Simulation summary

crystal, symmetry, method, states at the Fermi level [per eV per atom]
Ti3Ni2Pd3, "Immm, no. 71", r2SCAN, 0.71